Simulation summary

With r2SCAN, we obtain for FeRuRhSi (F4̄3m) an electronic density of states at the Fermi level N(EF) of 0.53 per eV per atom.
With r2SCAN, we obtain for Pd₂CuZn₉ (P1̄) an electronic density of states at the Fermi level N(EF) of 0.26 per eV per atom.
With r2SCAN, we obtain for TiCu₅ (Cmmm) an electronic density of states at the Fermi level N(EF) of 0.72 per eV per atom.
Calculations on HfTa₂Si₂ (P4/mbm) with r2SCAN yield an electronic density of states at the Fermi level N(EF) of 0.21 per eV per atom.
With r2SCAN, we obtain for Ti₂MoRu (P4/mmm) an electronic density of states at the Fermi level N(EF) of 0.89 per eV per atom.
With r2SCAN, we obtain for Y₂Ni₄Ga₃ (Cmce) an electronic density of states at the Fermi level N(EF) of 0.55 per eV per atom.
Calculations on Ti₃Nb₃Si₂ (R32) with r2SCAN yield an electronic density of states at the Fermi level N(EF) of 1.16 per eV per atom.
Calculations on Fe₄Al₃ (I4/mmm) with r2SCAN yield an electronic density of states at the Fermi level N(EF) of 0.33 per eV per atom.
With r2SCAN, we obtain for Cu₈O₈(NO₃) (Fmm2) an electronic density of states at the Fermi level N(EF) of 0.13 per eV per atom.
With r2SCAN, we obtain for Ni₂In₂Ga (Immm) an electronic density of states at the Fermi level N(EF) of 0.40 per eV per atom.
Calculations on HfAg4Zn5 (P4/mmm) with r2SCAN yield an electronic density of states at the Fermi level N(EF) of 0.33 per eV per atom.
Calculations on BaCa₂Zn₂Ge₂ (R3̄m) with r2SCAN yield an electronic density of states at the Fermi level N(EF) of 0.36 per eV per atom.
Calculations on Ca₄ScHf₃As₈ (R3̄m) with r2SCAN yield an electronic density of states at the Fermi level N(EF) of 0.17 per eV per atom.
With r2SCAN, we obtain for TiNb₅ (Cmmm) an electronic density of states at the Fermi level N(EF) of 1.47 per eV per atom.
Calculations on MnPd2Au9 (P4/mmm) with r2SCAN yield an electronic density of states at the Fermi level N(EF) of 0.32 per eV per atom.
Calculations on Pt₂Cu₂Zn₇ (Imm2) with r2SCAN yield an electronic density of states at the Fermi level N(EF) of 0.27 per eV per atom.